Calculated properties

ordered V2W0.5Mo2.5 (space group P4/mmm) by r²SCAN -> zz component of the W electric-field-gradient tensor in its principal axis system 0.65 ×10²¹ V/m², W-site field-gradient asymmetry parameter 0.00
BBO (space group R3c) by r²SCAN -> zz component of the Ba electric-field-gradient tensor in its principal axis system 4.60 ×10²¹ V/m², Ba-site field-gradient asymmetry parameter 0.85, magnitude of e²qQ/h at the Ba site 26.3 MHz, highest zero-field quadrupole resonance frequency of the Ba nuclei 14.6 MHz
AgAlTeSe (space group I212121) by r²SCAN+rVV10 -> zz component of the Te electric-field-gradient tensor in its principal axis system 16.8 ×10²¹ V/m², Te-site field-gradient asymmetry parameter 0.80, zz component of the Se electric-field-gradient tensor in its principal axis system -14.1 ×10²¹ V/m², Se-site field-gradient asymmetry parameter 0.51
Ti5VCo6 (space group Immm) by r²SCAN -> zz component of the V electric-field-gradient tensor in its principal axis system -0.15 ×10²¹ V/m², V-site field-gradient asymmetry parameter 0.12, magnitude of e²qQ/h at the V site 0.191 MHz, highest zero-field quadrupole resonance frequency of the V nuclei 0.041 MHz
platinum monobromide (space group R-3m) by r²SCAN+rVV10 -> zz component of the Br electric-field-gradient tensor in its principal axis system -2.80 ×10²¹ V/m², Br-site field-gradient asymmetry parameter 0.00, magnitude of e²qQ/h at the Br site 20.9 MHz, highest zero-field quadrupole resonance frequency of the Br nuclei 10.4 MHz
Zr2TiNi3PdAs4 (space group Pm) by r²SCAN -> zz component of the Ti electric-field-gradient tensor in its principal axis system -2.18 ×10²¹ V/m², Ti-site field-gradient asymmetry parameter 0.75, magnitude of e²qQ/h at the Ti site 13.0 MHz, highest zero-field quadrupole resonance frequency of the Ti nuclei 2.63 MHz
ScPtAg (space group Cmcm) by r²SCAN -> zz component of the Sc electric-field-gradient tensor in its principal axis system 1.84 ×10²¹ V/m², Sc-site field-gradient asymmetry parameter 1, magnitude of e²qQ/h at the Sc site 9.81 MHz, highest zero-field quadrupole resonance frequency of the Sc nuclei 1.88 MHz, zz component of the Ag electric-field-gradient tensor in its principal axis system -2.08 ×10²¹ V/m², Ag-site field-gradient asymmetry parameter 0.38
Sr3SeO6 (space group R-3) by r²SCAN -> zz component of the Se electric-field-gradient tensor in its principal axis system -0.026 ×10²¹ V/m², Se-site field-gradient asymmetry parameter 0.00, zz component of the O electric-field-gradient tensor in its principal axis system 13.9 ×10²¹ V/m², O-site field-gradient asymmetry parameter 0.13, magnitude of e²qQ/h at the O site 8.58 MHz, highest zero-field quadrupole resonance frequency of the O nuclei 2.56 MHz
Li3Ni(CO3)(PO4) (space group P21/m) by r²SCAN+U -> zz component of the P electric-field-gradient tensor in its principal axis system 0.79 ×10²¹ V/m², P-site field-gradient asymmetry parameter 0.79
TlNiInBr6 (space group P312) by r²SCAN+U+rVV10 -> zz component of the In electric-field-gradient tensor in its principal axis system 0.82 ×10²¹ V/m², In-site field-gradient asymmetry parameter 0.00, magnitude of e²qQ/h at the In site 15.4 MHz, highest zero-field quadrupole resonance frequency of the In nuclei 2.56 MHz, zz component of the Br electric-field-gradient tensor in its principal axis system -24.5 ×10²¹ V/m², Br-site field-gradient asymmetry parameter 0.51
KCoRhSe3 (space group P21/m) by r²SCAN -> zz component of the K electric-field-gradient tensor in its principal axis system -1.30 ×10²¹ V/m², K-site field-gradient asymmetry parameter 0.55, magnitude of e²qQ/h at the K site 1.90 MHz, highest zero-field quadrupole resonance frequency of the K nuclei 0.996 MHz, zz component of the Co electric-field-gradient tensor in its principal axis system -4.46 ×10²¹ V/m², Co-site field-gradient asymmetry parameter 0.53
Rb2LiCoBr6 (space group P-3m1) by r²SCAN+U+rVV10 -> zz component of the Rb electric-field-gradient tensor in its principal axis system 1.46 ×10²¹ V/m², Rb-site field-gradient asymmetry parameter 0.11, magnitude of e²qQ/h at the Rb site 4.72 MHz, highest zero-field quadrupole resonance frequency of the Rb nuclei 2.37 MHz, zz component of the Li electric-field-gradient tensor in its principal axis system 0.027 ×10²¹ V/m², Li-site field-gradient asymmetry parameter 0.10
Sc2MgPd4Al (space group P4/mmm) by r²SCAN -> zz component of the Mg electric-field-gradient tensor in its principal axis system 0.07 ×10²¹ V/m², Mg-site field-gradient asymmetry parameter 0.00, magnitude of e²qQ/h at the Mg site 0.338 MHz, highest zero-field quadrupole resonance frequency of the Mg nuclei 0.101 MHz, zz component of the Pd electric-field-gradient tensor in its principal axis system 2.21 ×10²¹ V/m², Pd-site field-gradient asymmetry parameter 0.74
LiBaAgSiS4 (space group I-4) by r²SCAN -> zz component of the Li electric-field-gradient tensor in its principal axis system 0.156 ×10²¹ V/m², Li-site field-gradient asymmetry parameter 0.00, magnitude of e²qQ/h at the Li site 0.151 MHz, highest zero-field quadrupole resonance frequency of the Li nuclei 0.076 MHz, zz component of the Ag electric-field-gradient tensor in its principal axis system 11.7 ×10²¹ V/m², Ag-site field-gradient asymmetry parameter 0.00
Nb3Mn2Fe (space group P4/mmm) by r²SCAN -> zz component of the Mn electric-field-gradient tensor in its principal axis system -0.37 ×10²¹ V/m², Mn-site field-gradient asymmetry parameter 0.00, magnitude of e²qQ/h at the Mn site 2.96 MHz, highest zero-field quadrupole resonance frequency of the Mn nuclei 0.888 MHz, zz component of the Fe electric-field-gradient tensor in its principal axis system -0.98 ×10²¹ V/m², Fe-site field-gradient asymmetry parameter 0.00
Ti2Mn3Co (space group R-3m) by r²SCAN -> zz component of the Ti electric-field-gradient tensor in its principal axis system -1.75 ×10²¹ V/m², Ti-site field-gradient asymmetry parameter 0.00, magnitude of e²qQ/h at the Ti site 10.4 MHz, highest zero-field quadrupole resonance frequency of the Ti nuclei 2.23 MHz, zz component of the Mn electric-field-gradient tensor in its principal axis system -3.77 ×10²¹ V/m², Mn-site field-gradient asymmetry parameter 0.08